First-principles data

Calculations on tetragonal Ir3RuCu2 (space group P4mm) with r²SCAN yield a unit cell volume of 79.82 Å³, a number of formula units Z of 1 and a volume per atom of 13.30 Å³.